Q: What does r²SCAN give for BeAg2SnTe4 (Ama2)?
A: The unit cell volume is 980.2 Å³ and the number of atoms in the cell is 32.